Computed values

| compound | space group | case | method | remark | result |
|---|---|---|---|---|---|
| ordered TaGe$_{0.5}$Si$_{1.5}$ | P4mm | - | r2SCAN | - | volume 14.9 Å³ per atom |
| LaSn$_{3}$ contact to O-terminated diamond (001) | - | - | r²SCAN with HSE06 band edges | this method failed its lab check | electron barrier 4.44 eV; hole barrier 0.86 eV |
| BaCuP | P6$_{3}$/mmc | - | r2SCAN | - | shear modulus 40.6 GPa; Young's modulus 100 GPa; Poisson ratio 0.24; density 5.50 g/cm³; hydrostatic bulk modulus 63.5 GPa; universal anisotropy index 0.07 |
| Cs$_{2}$NaNbBr$_{6}$ | Fm-3m | - | HSE06 | - | computed least direct gap 1.74 eV |
| Ti$_{2}$VCu | P4/mmm | - | r²SCAN with spin–orbit coupling | - | magnetic anisotropy constant 0.066 MJ/m³; magnetic anisotropy energy 0.025 meV per magnetic atom; spin magnetisation 0.18 T |
| Sr$_{2}$SnGe$_{2}$ | Cmmm | - | r2SCAN | - | states at Fermi level with spin-orbit coupling 0.29 per eV per atom |
| YPd2Au8 | C2/m | - | r2SCAN | - | absorption of a small sphere in water (400 to 700 nm) 19 μm²/μm³; absorption of a small sphere in water (700 to 1350 nm) 5.4 μm²/μm³ |
| ZrCoSi | Pnma | - | r2SCAN | - | rms displacement at 298 K (Si, a) 0.065 Å; rms displacement at 298 K (Si, b) 0.061 Å; rms displacement at 298 K (Si, c) 0.073 Å |
| Ga$_{2}$AlAsTe$_{3}$ | Cm | - | GW (G₀W₀@r²SCAN) | - | computed band gap 1.14 eV |
| RbAuICl | R3m | - | PBEsol | - | energy of formation -0.96 eV per atom |
| LiPbNpBr$_{6}$ | P-31c | - | r²SCAN+U | - | energy above hull 36 meV/atom; density 5.20 g/cm³ |
| MnSb$_{2}$F$_{12}$ | P-1 | - | r²SCAN+U+rVV10 shifted to the HSE06 gap | - | refractive index at long wavelengths 1.49; electronic permittivity 2.22; refractive index at 589 nm 1.50; birefringence at long wavelengths 0.003; birefringence at 589 nm 0.003; Abbe number 61 |
| LuP2O4Cl | P4/mmm | - | PBEsol | - | lowest optical phonon at the zone centre (negative if imaginary) -428.0 cm⁻¹ |
| CaB2Se6 | Cmce | - | r²SCAN+rVV10 | - | quadrupole coupling size (B) 0.301 MHz; highest NQR line (B) 0.171 MHz |
| BiF$_{5}$ (210) | I4/m | 2 F (out of BiF$_{5}$) termination above BiF$_{3}$ (out of BiF$_{5}$) and BiF$_{5}$ | r²SCAN+rVV10 | - | surface energy 0.18 J/m² |
| K$_{3}$GaS$_{3}$ | C2/m | - | r²SCAN+rVV10 | - | electron mass (at 21° from [101]) 0.34 m_e; electron mass (along b) 0.37 m_e; electron mass (at 13° from [10−1]) 0.39 m_e |
| Sc5Pt4Cu | P4/mmm | - | r2SCAN | - | absorption of a small sphere in water (400 to 700 nm) 32 μm²/μm³; absorption of a small sphere in water (700 to 1350 nm) 5.0 μm²/μm³ |
| Hf2ZrN4 | Cmcm | at 300 K | r2SCAN | - | median speed (heat carriers along the best direction) 2.8 km/s; median lifetime (heat carriers along the best direction) 6.1 ps |
| elpasolite Rb$_{2}$NaFeF$_{6}$ | - | - | r²SCAN+U | - | rms displacement along one axis at 298 K (Rb) 0.118 Å; rms displacement along one axis at 298 K (Na) 0.102 Å; rms displacement along one axis at 298 K (Fe) 0.084 Å; rms displacement along one axis at 298 K (F) 0.125 Å |
| RbCuPu$_{2}$Se$_{4}$ | Cmcm | - | r²SCAN+rVV10 | - | volume 27.1 Å³ per atom |
| monoclinic RbH2PO4 | P21/m | - | r2SCAN | - | distance to the next valence band 0.19 eV |
| Cu3Au-type TiPt$_{3}$ | - | Al as a dilute alloying solute | r2SCAN | it replaces Ti | heat of solution at saturation -0.12 eV; change of volume -1.4 Å³ per solute atom |
| Sr$_{2}$FeAlPO$_{3}$ | P4/nmm | - | r2SCAN | - | density 4.92 g/cm³; energy above competing phases -10 meV/atom; cohesive energy 5.43 eV/atom; states at Fermi level 0.04 per eV per atom |
| RaSiCl$_{6}$ | R-3 | - | PET-MAD-S 1.6 (machine-learned potential) | without LO-TO splitting | top optical phonon 370 cm⁻¹ |